Computed values

crystal & symmetry & method & result \\
\hline
Mn2Ru(CN)6 & P-31m & r²SCAN & per-atom electron population of the occupied Mn(3d) states 5.2; centre of gravity of the occupied Mn 3d states with respect to the top of the valence band -1.99 eV; per-atom electron population of the occupied Ru(4d) states 7.0; centre of gravity of the occupied Ru 4d states with respect to the top of the valence band -2.89 eV; per-atom electron population of the occupied C(2p) states 2.4; centre of gravity of the occupied C 2p states with respect to the top of the valence band -4.32 eV \\
CaSbF5 & C2/c & r²SCAN & per-atom electron population of the occupied Sb(5s) states 1.8; centre of gravity of the occupied Sb 5s states with respect to the top of the valence band -5.71 eV; per-atom electron population of the occupied Sb(5p) states 1.0; centre of gravity of the occupied Sb 5p states with respect to the top of the valence band -5.63 eV; per-atom electron population of the occupied F(2p) states 5.7; centre of gravity of the occupied F 2p states with respect to the top of the valence band -4.14 eV \\
C17H13BF2N2O & P-1 & r2SCAN+rVV10 & per-atom electron population of the occupied C(2p) states 2.8; centre of gravity of the occupied C 2p states with respect to the top of the valence band -4.96 eV; per-atom electron population of the occupied H(1s) states 0.7; centre of gravity of the occupied H 1s states with respect to the top of the valence band -5.70 eV; per-atom electron population of the occupied B(2p) states 1.0; centre of gravity of the occupied B 2p states with respect to the top of the valence band -7.36 eV \\
orthorhombic RbPu$_{2}$Cl$_{7}$ & No. 65 & r2SCAN+U & per-atom electron population of the occupied Rb(4p) states 6.0; centre of gravity of the occupied Rb 4p states with respect to the top of the valence band -10.30 eV; per-atom electron population of the occupied Pu(6d) states 1.8; per-atom electron population of the occupied Pu(5f) states 5.2; centre of gravity of the occupied Pu 5f states with respect to the top of the valence band -0.57 eV; per-atom electron population of the occupied Cl(3p) states 5.4 \\